## Mg2AsI (R-3m)
r²SCAN results
ρ_calc: 3.85 g cm⁻³
energy relative to competing phases: 24 meV atom⁻¹
cohesive energy per atom: 2.82 eV atom⁻¹

## RbOH (Pbcm)
r²SCAN results
ρ_calc: 3.42 g cm⁻³
energy relative to competing phases: 20 meV atom⁻¹
cohesive energy per atom: 3.36 eV atom⁻¹
lab value: RbOH (P21/m): density 3.203 g/cm³ (284 K)